Calculated properties

crystal & space group & functional & volume [Å^3/atom] \\
\hline
ZnBa$_{2}$Cl$_{6}$ & P2$_{1}$ & r2SCAN+rVV10 & 27.0 \\
BiCsSe$_{2}$ & R$\bar{3}$m & DFT-r2SCAN & 34.3 \\
AuAg2Sn & P3m1 & SevenNet-0 (machine-learned potential) & 20.3 \\
ArSi$_{3}$O$_{6}$ & I4$_{1}$/amd & DFT-r2SCAN & 15.4 \\